Simulation summary

* rhombohedral ordered PbTe0.5S0.5 in R-3m, No. 166, temperature: 600, bands: hse06, doping: 20: Boltzmann transport in two models of scattering (r2SCAN's bands fitted to HSE06's, with spin-orbit coupling) two-signed Seebeck coefficient at 600 K 0.0 uV/K